r2SCAN run on WCoPt6 (C2/m) finished: number of electrons in occupied 5d states per W atom = 4.8, EF-referenced center of mass of the occupied W 5d partial DOS = -3.74 eV, number of electrons in occupied 3d states per Co atom = 7.6, EF-referenced center of mass of the occupied Co 3d partial DOS = -2.70 eV, number of electrons in occupied 5d states per Pt atom = 8.9, EF-referenced center of mass of the occupied Pt 5d partial DOS = -3.72 eV
r2SCAN run on CuNi5Sb2 (I4/mmm, tetragonal) finished: imaginary part of the interband dielectric function at 3 eV = 9.8, imaginary part of the interband dielectric function at 5 eV = 8.6
HSE06 run on wollastonite (CaSiO3) (P-1), Li on Ca's site, site 2i at 0.03 0.25 0.01 (remark: further charges may be stable) finished: transition level ε(−/0) measured from the VBM = 1.03 eV, transition level ε(−/0) measured down from the CBM = 5.63 eV
r2SCAN run on Bi4B4O14 (P-1, triclinic) finished: magnetic moment per atom = 0.0 μB per atom
r2SCAN+rVV10 run on UMnRbTe5 (Pmma, orthorhombic) finished: calculated band gap Eg = 0.0 eV
r2SCAN run on L10-ordered GaMn, +1% axial strain in the [110] direction (remark: not the ground state) finished: magnetic moment per atom = 0.0 μB per atom
r2SCAN+rVV10 run on Pm-3m LaMg(100) on P6/mmm YSi2(10-10) finished: work of separation = 2.35 J/m², minimum interfacial distance = 3.25 angstrom, contact potential difference = -2.05 eV
r2SCAN run on pseudobrookite-type magnesium dititanate finished: energy offset between the first and second valence bands = 0.00 eV
r2SCAN run on V2YGdO8 (I-4m2, tetragonal) finished: TC = 0.088 K, mean-field critical temperature = 0.17 K, ΘCW = 0.17 K
r2SCAN run on MoWSc (Imma, orthorhombic) finished: electronic density of states at the Fermi level N(EF) = 1.04 per eV per atom
r2SCAN+rVV10 run on P6_3/mmc Ta2AlC(0001) deposited on Pmc2_1 AlGaN2(010) [wurtzite (10-10)], coincidence cell 4 finished: minimum interfacial distance = 2.18 angstrom, interface dipole barrier = 1.13 eV
LDA run on discandium carbide (P-3m1, trigonal), (10-10) face, 5.7 Å thick finished: calculated band gap Eg = 0.0 eV
r2SCAN+rVV10 run on Cmc2_1 MoP2(111) deposited on P6_3/mmc PtSb(10-10) finished: work of separation = 1.23 J/m², minimum interfacial distance = 2.29 angstrom, contact potential difference = 0.19 eV
r2SCAN shifted to the HSE06 gap run on IrCoTi2As2 (Pm, monoclinic) finished: long-wavelength limit of the optical refractive index n∞ = 4.00, electronic contribution to the dielectric constant = 16.0, index of refraction n for 589 nm light = 5.08, birefringence in the long-wavelength limit = 0.029, birefringence at 589 nm = 0.020, photon energy at which the direct absorption coefficient reaches 1 μm⁻¹ = 2.04 eV
r2SCAN and r2SCAN+rVV10 run on Cd2MgSe3 (Imm2, orthorhombic) (remark: signs depend on the cell's orientation) finished: Pockels tensor component r51 (electronic part) = 2.28 pm/V, Pockels tensor component r13 (electronic part) = 2.25 pm/V, Pockels tensor component r42 (electronic part) = -2.28 pm/V, Pockels tensor component r23 (electronic part) = -2.27 pm/V, Pockels tensor component r33 (electronic part) = 0.00 pm/V
PBEsol run on HgAg2GeS4 (I-42m, tetragonal) finished: wavenumber of the lowest-lying optical phonon at the Brillouin zone centre (negative if imaginary) = 25.27 1/cm
r2SCAN+rVV10 run on AuLa2N (Pnma, orthorhombic) finished: wavelength of the reflectance dip = 460 nm, dip reflectivity R_dip = 23 %
r2SCAN run on Sc2O2S (P-3m1), at 600 K finished: lattice contribution to the thermal conductivity parallel to a = 7.6 W m-1 K-1, LTC along the b-axis = 7.6 W m-1 K-1, c-axis lattice thermal conductivity = 5.3 W m-1 K-1
r2SCAN+D3(BJ) run on indium(II) telluride (C2/m, monoclinic), neutral vacancy on the indium sublattice (site 1 of 3), 36-atom simulation cell, In-rich chemical potentials finished: ΔEf = 2.7 eV
r2SCAN run on KHg2F7 (Cmmm) finished: EFG Vzz (K) = -1.19 ×10²¹ V/m², ηQ(K) = 0.70, K quadrupolar coupling constant CQ (absolute value) = 1.74 MHz, highest nuclear quadrupole resonance frequency of potassium = 0.938 MHz
HSE06 run on HfCdSiO5 (C2/c, monoclinic) finished: calculated band gap Eg = 4.6 eV
DD-RSH-CAM run on xenon (P6_3/mmc, hexagonal), at a pressure of 6 GPa finished: calculated minimum direct band gap = 9.429 eV [experiment: Xe (solid, Fm-3m) at ambient pressure: band gap = 9.33 eV]
HSE06 run on Ga6PtRhLa2 (Amm2, orthorhombic) finished: calculated band gap Eg = 0.0 eV
r2SCAN+rVV10 run on Ti3Ta2C5 (Immm, orthorhombic), (010) face, 8.7 Å thick finished: DOS within ~0.2 eV of EF = 0.219 states/eV per atom
r2SCAN run on molybdenum iron boride (P4/mbm, tetragonal) finished: heat of formation = -0.5 eV per atom
r2SCAN run on NiTi3Zr3As2 (P-62m, hexagonal) finished: number of electrons in occupied 4s states per As atom = 1.5, EF-referenced center of mass of the occupied As 4s partial DOS = -11.81 eV, number of electrons in occupied 4p states per As atom = 3.8, EF-referenced center of mass of the occupied As 4p partial DOS = -3.97 eV
r2SCAN run on Al5CoHf (P4/mmm, tetragonal) finished: cell volume per atom = 16 Å^3/atom
HSE06 run on TaBa3O6 (C2/m, monoclinic) finished: calculated band gap Eg = 0.4 eV
r2SCAN run on Co2VB4 (Immm, orthorhombic), (121) face, ISPIN = 1 finished: electron work function = 5.0 eV
r2SCAN+U run on Ni4Li3SbO8 (C2/m, monoclinic) finished: cell volume per atom = 9 Å^3/atom
r2SCAN+rVV10 run on C12H14N2O5 (P-1, triclinic) finished: ⟨q_Bader⟩(C) = 0.31 e, ⟨q_Bader⟩(H) = 0.14 e, ⟨q_Bader⟩(O) = -0.95 e, ⟨q_Bader⟩(N) = -0.48 e
r2SCAN run on Zn5RhLa6 (Immm, orthorhombic) finished: shear modulus of elasticity = 21.2 GPa, E = 56.4 GPa, transverse contraction ratio = 0.33, volumetric mass density = 6.78 g cm⁻³, modulus of hydrostatic compression = 54.6 GPa, universal elastic anisotropy (AU) = 0.30